Na2NiTeO6 (P-31c) | r²SCAN+U | unit-cell volume (20 atoms) 231.2 Å³ | volume per atom 11.56 Å³
SrMgSSe (R3m) | PBEsol | unit cell volume (hexagonal axes, Z = 3) 277.9 Å³
Ba2TiSnO6 (P4/mmm) | LDA | unit cell volume (Z = 1) 131.1 Å³
strontium magnesium tungstate (P4/mcc) | PET-MAD-S 1.6+D3(BJ) (machine-learned potential) | volume of the unit cell 247.2 Å³ | number of atoms in the cell 20
indium monoselenide (I4/mmm) | r2SCAN | unit-cell volume 200.3 Å³ | number of atoms in the cell 8 | volume per atom 25.04 Å³
TlAlPAs (P3m1) | PBEsol | conventional cell volume (4 atoms) 99.11 Å³ | volume per atom 24.78 Å³
T2-Ta5SiB2 (I4/mcm) | PBE | unit cell volume (32 atoms) 451.8 Å³ | volume per atom 14.12 Å³
magnesium cyanamide (R-3m) | r2SCAN | unit cell volume (hexagonal axes, 12 atoms) 129.6 Å³